Simulation summary

Calculations on Mg3HgSe4 [I-42m] (bands: hse06, direction: fastest, kelvin: 300, field: 100, length: 50) with ensemble Monte Carlo (on r2SCAN's valleys corrected by HSE06) yield an electron v_avg from x = 0 to 50 nm under an applied field of 100 kV/cm of 2.00 10⁷ cm/s and a μe along the field (Monte Carlo) of 320 cm2/V·s.